Simulation summary

According to r²SCAN with HSE06 band edges, N(S) in cubic spinel AgIn₅S₈ (F4̄3m) (site 16e at 0.38 0.38 0.38) has a charge-state transition level (+2/+3) referenced to the VBM of 0.08 eV and a charge-state transition level (+2/+3) under the CBM of 0.87 eV.